With PBEsol with the coupling to phonons, we obtain for RhCuBe2 (space group Fm-3m) a Sommerfeld coefficient of 4.16 mJ/(mol K²).
With r2SCAN, we obtain for TiV2Ni4Pt3 (space group Cm) a D_calc of 12.50 g cm⁻³, an atomization energy per atom of 5.45 eV per atom and a total DOS at the Fermi energy of 0.63 per eV per atom.
Calculations on LaAgBi2 (space group P4/nmm) with PBEsol yield a logarithmic average phonon frequency ω_log of 8.1 meV and an electron–phonon coupling constant times mean square phonon energy of 36 meV².
With r2SCAN, we obtain for Nb4CoSi (space group P4/mcc) a K_0 of 200 GPa.
With PBE, we obtain for ordered W0.875Mo0.125 (space group P-4m2) a near-Fermi-level density of states (DOS, window half-width ≈ 0.2 eV) of 0.329 states/eV per atom.
With rev-vdW-DF2, we obtain for a freestanding sheet of WSSe (space group Cm) (2 layers) an energy of cleavage of 0.4 J m-2.
With PBEsol, we obtain for Ta2WN3 (space group P-6m2) a lowest zone-center optical phonon frequency (negative if imaginary) of 118.2 cm-1.
Calculations on GdZrNbB6 (space group P63/mmc) with r2SCAN yield a K_0 of 226 GPa.
Calculations on LuZnPO (space group P4/nmm) with r2SCAN yield a D_calc of 7.60 g cm⁻³, an energy relative to competing phases of 47 meV atom⁻¹ and an atomization energy per atom of 4.99 eV per atom.
Calculations on Be4OF6 (space group Pmn21) with r2SCAN+rVV10 yield a calculated minimum vertical gap between the valence and conduction bands of 9.27 eV.
Calculations on Sc2RhO2 (space group I4/mmm) with r2SCAN+rVV10, for the best-conducting or the mean polarisation yield a lowest plasmon excitation energy (polarization-averaged or polarized along the best-conducting direction) of 9.56 eV.
Calculations on NaBaScH6 (space group F-43m) with r2SCAN yield a calculated minimum vertical gap between the valence and conduction bands of 3.10 eV.